Computed values

Compound & Space group & Method & m*h,b [mₑ] & Effective mass of holes in the [101] direction [mₑ] & Effective hole mass 2° away from the [10−1] direction [mₑ] \\
\hline
Cm2BrCl5 & No. 6 & r2SCAN+rVV10 & 3.4 & 3.5 & 12 \\